Simulation summary

PBEsol predicts that Ca4BiSeSI [I-4m2] (remark: doubtful: the cell and its end members may not have kept one structure) has a formation energy referenced to the I4/mmm phases of Ca4BiSe2I and Ca4BiS2I of -1.826 meV per atom.